First-principles data

Crystal  Space group  System  Method  Remark  Result
Sr2LaPd9  P63/mmc  -  r²SCAN  -  V/N 19 Å^3/atom
Ba<sub>3</sub>Nb<sub>2</sub>O<sub>2</sub>(PO<sub>4</sub>)<sub>4</sub>  P-1, no. 2  -  HSE06  -  computed VBM–CBM gap 5.0 eV
TaAu<sub>5</sub>  C2/m, no. 12  at p = 3 GPa  PBEsol  -  density of states within about 0.2 eV of the Fermi energy 0.445 states/eV per atom
NaYO2  C2/c  (24-1) surface, ending in NaYO2 over NaYO2  r²SCAN  -  specific surface energy 0.8 J/m²
Hf<sub>0.886</sub>Zr<sub>0.114</sub>S<sub>2</sub>  P-3m1, no. 164  random solid solution  r2SCAN+rVV10  -  mean Hf–S NN distance 2.54 Å; mean Zr–S NN distance 2.56 Å
Bi4Se3S3  Pmc21  -  r2SCAN with spin–orbit coupling  The undoped crystal's own electrons and holes change the coefficient by 10 μV/K or more up to 10¹⁹ per cm³ at 900 K, and the second set's often at heavier doping and lower temperature too. Those values hang on the gap, and on giving electrons and holes the same relaxation time. r2SCAN usually makes a gap too narrow. HSE06 gives these bands a gap of 1.11 eV  intrinsic Seebeck coefficient at 600 K -277 μV/K; intrinsic Seebeck coefficient at 900 K -234 μV/K
MgTiO<sub>3</sub>(10−14) (ilmenite structure) with a V(110) overlayer  -  -  r2SCAN+rVV10  -  interface distance d<sub>int</sub> 1.20 Å
Ba<sub>2</sub>IrZnN  P4/mmm, no. 123  ε_[110] = -2%, uniaxial  N12  -  lowest optical phonon frequency at Γ (imaginary shown as negative) -43.53 cm^-1
Ag<sub>2</sub>SnTeS<sub>2</sub>  Imm2, no. 44  Sb at the Sn position  r2SCAN+rVV10 with HSE06 band edges  -  no. of unpaired electrons for defect charge +1 0.00; no. of unpaired electrons for defect charge 0 1; no. of unpaired electrons for defect charge -1 0.00
LaIrCu  Imma, no. 74  -  r²SCAN  -  V/N 18 Å^3/atom
SrCa<sub>3</sub>Ni  Pm-3m, no. 221  -  r²SCAN  -  bulk elastic modulus 24 GPa
CuCoVO<sub>4</sub>  Cmcm, no. 63  -  r2SCAN+U+rVV10  the magnetic order is undecided  maximum local magnetic moment 2.60 μB; magnetisation μ<sub>0M</sub> 0.46 T; FM stabilisation energy against the most favourable competing order 0.0 meV per magnetic atom